First-principles data

crystal & symmetry & case & functional & remark & ω_max(Γ) [cm-1] \\
\hline
CsRbH2S2 & Pm & +1.5% biaxial strain in the (100) plane & HISS & without LO-TO splitting & 2755 \\
Pb3Se4 & C2/m, monoclinic & - & r²SCAN & without LO-TO splitting & 148 \\
La2O5Pd2 & P4_2/m, tetragonal & - & r²SCAN & without LO-TO splitting & 563 \\
IK2NaO & P4/mmm, tetragonal & - & GGA-PBEsol & without LO-TO splitting & 345 \\
Ni2AgIn3 & Cmmm & - & GGA-PBEsol & without LO-TO splitting & 236 \\
AuBa4Li3Pd4Zn4 & R3m, rhombohedral & - & PET-OMat-S (machine-learned potential) & without LO-TO splitting & 332 \\
gamma-CaO6P2 & - & - & r²SCAN & without LO-TO splitting & 1291 \\
CoMg14O16Zn & P4/mmm, tetragonal & - & r²SCAN+U & without LO-TO splitting & 630 \\